Task: estimate the r2SCAN+rVV10 result for Cr2YAs3 (No. 11).
Answer: total spin moment per formula unit 0.02 μB

Task: estimate the r2SCAN+U result for Cu3B7O12 (F-43c).
Answer: total spin moment 0.00 μB per formula unit

Q: What does r2SCAN give for SnHgAs2 (No. 122)?
A: The net moment is 0.00 μB per formula unit.

Q: What does r2SCAN give for NaAsTe2 (I41md)?
A: The net magnetic moment is 0.00 μB per formula unit.

Task: estimate the HSE06 result for Ir4Fe (No. 12).
Answer: net magnetic moment per formula unit 0.00 μB

Task: estimate the rev-vdW-DF2 result for Bi8Te3 (No. 166).
Answer: net magnetic moment per formula unit 0.00 μB

Task: estimate the LDA (VWN) result for Pt2MnMg (No. 47).
Answer: net moment 0.00 μB per formula unit

Q: What does r2SCAN+U give for Cr3F8 (No. 2)?
A: The total spin moment is 4.00 μB per formula unit.

Q: What does r2SCAN give for MnCo2Si (No. 44)?
A: The magnetic moment is 6.07 μB/formula unit.

Q: What does rMGGAC give for VTaHf2S4Se4 (No. 12) (remark: another spin order may be lower)?
A: The magnetic moment is 2.00 μB/formula unit.

Task: estimate the PBEsol+SOC result for EuPo (No. 225).
Answer: magnetic moment per formula unit 6.95 μB

Q: What does RPBE give for TiCo (No. 221) (remark: doubtful)?
A: The magnetic moment per formula unit is 0.79 μB.

Q: What does r2SCAN give for hexagonal TiB2?
A: The total magnetic moment is 0.00 μB/formula unit.

Q: What does r2SCAN+rVV10 give for CrBa2O4F2 (No. 5)?
A: The magnetic moment per formula unit is 0.00 μB.

Q: What does PBEsol give for Pt2PdFe (No. 123) (remark: other calculations of this phase find no net moment)?
A: The total magnetic moment is 4.24 μB per formula unit.

Task: estimate the r2SCAN+rVV10 result for SrGa2BiAs (P2/m).
Answer: net magnetic moment 0.00 μB/formula unit

Task: estimate the r2SCAN result for CsCl-type AgMg.
Answer: total magnetic moment per formula unit 0.00 μB

Task: estimate the optB88-vdW result for Hf2VSSe5 (No. 8) (remark: another spin order may be lower).
Answer: magnetic moment per formula unit 1.11 μB

Task: estimate the vdW-DF-cx result for CuSr (No. 194).
Answer: magnetic moment 0.00 μB/formula unit

Q: What does r2SCAN give for KNaN2O6 (No. 148)?
A: The total spin moment is 0.00 μB per formula unit.

Q: What does r2SCAN give for Ga3Te2S2 (C2/m)?
A: The magnetic moment per formula unit is 0.00 μB.

Task: estimate the rVV10 result for FeTaTeSe2 (Pm) (remark: not the ground state).
Answer: total magnetic moment per formula unit 1.75 μB

Task: estimate the r2SCAN+rVV10 result for C16H32Co3N6O16S2 (No. 2).
Answer: total spin moment 0.00 μB per formula unit

Q: What does r2SCAN+rVV10 give for ZnAg3Ca4 (No. 25)?
A: The net moment per formula unit is 0.00 μB.